Mg4Zn3Ga4 in P2/m | r2SCAN | N_3d(EF) of Zn in states/(eV·Zn atom) 0.009 | N_4s(EF) of Ga in states/(eV·Ga atom) 0.084 | N_4p(EF) of Ga in states/(eV·Ga atom) 0.32
Hf2PdSb3(100) surface in P-4m2, outermost layer a half layer of HfSb2, subsurface HfPdSb | r2SCAN | workfunction 4.50 eV
LuCo3 in R-3m | rVV10 | unit-cell parameter a 4.945 angstrom | lattice parameter c 24.176 angstrom [experiment: a = 4.955, c = 24.101 Å (PuNi3 type, X-ray diffraction)]
Hf3TiO8 in P-1, Cl at the O position (ClO), Wyckoff site 2i, x = 0.43, y = 0.66, z = 0.92 | HSE06 (remark: further charges may be stable) | ZPL (h⁺ capture at q = 0) 3.52 eV | relaxation energy E_rel (hole capture, initial charge 0) 0.98 eV | avg. phonon energy (h⁺ capture at q = 0) 75 meV | S (Huang–Rhys, lower bound) for h⁺ capture at q = 0 13.0 | classical hole capture barrier (q = 0) 1.64 eV | luminescence peak if a centre of charge 0 captures a hole radiatively 2.54 eV
Hf3Co2Zn3 in Cmcm | r2SCAN | shear modulus 42 GPa | Young's modulus 114 GPa
Ca2IrSi in R3m | r²SCAN+rVV10 | small-sphere absorption in water over the 400–700 nm range 30 μm²/μm³ | small-sphere absorption in water over the 700–1350 nm range 13 μm²/μm³
Fe5Co6Pb in Immm | PBEsol | DOS near EF (about ±0.4 eV) 0.923 states/eV per atom | near-EF spin polarization -60.23 % | maximum atom-resolved spin moment 2.809 μ_B
wolframite-type MgMoO4 | SevenNet-0 (machine-learned potential) | Voigt–Reuss–Hill shear modulus 39.80 GPa | VRH-averaged elastic modulus E 107.5 GPa | Poisson's ratio νH in the Hill approximation 0.350 | speed of sound (longitudinal, polycrystalline) 6.206 km/s | polycrystalline transverse sound velocity 2.980 km/s | elastic Debye temperature θD 443.5 K
Sc4Ni2RhAu in R-3m | r2SCAN | plasma frequency 5.47 eV | root-mean-square Fermi velocity 5.62 ×10⁵ m/s | product of resistivity and mean free path 9.70 ×10⁻¹⁶ Ω m² | ħω_p,min 5.33 eV | maximum Drude plasma frequency 5.53 eV | ρλ product along the best axis 9.50 ×10⁻¹⁶ Ω m²
CdGaON in Pca2_1, p-type transport | r²SCAN + SOC (remark: The undoped crystal's own electrons and holes change the coefficient by 10 μV/K or more up to 10¹⁸ per cm³ at 900 K, and the second set's often at heavier doping and lower temperature too. Those values hang on the gap, and on giving electrons and holes the same relaxation time. r2SCAN usually makes a gap too narrow. HSE06 gives these bands a gap of 1.64 eV) | S at carrier concentration 1e+18 cm⁻³ and T = 900 K 244 μV K⁻¹ | S at carrier concentration 1e+19 cm⁻³ and T = 900 K 540 μV K⁻¹ | S at carrier concentration 1e+20 cm⁻³ and T = 900 K 351 μV K⁻¹ | S at carrier concentration 1e+21 cm⁻³ and T = 900 K 161 μV K⁻¹
alpha-Bi2Ti4O11, neutral Ti vacancy (VTi), 8f position, fractional coordinates 0.05, 0.25, 0.64, titanium-rich environment | r2SCAN | formation energy before geometry optimization 17.51 eV | total moment difference (final − initial) 2 μ_B
CrFe5Al4 in P4/mmm | PBEsol | maximum atom-resolved spin moment 0.702 μ_B